* Zr-Ni-Ga compound Zr6NiGa2 (space group P-62m), element: Ni: r²SCAN, with a core hole average Ni 2p3/2 binding energy (core-hole method) 853.12 eV, largest Ni 2p3/2 core-level shift between any two sites 0.00 eV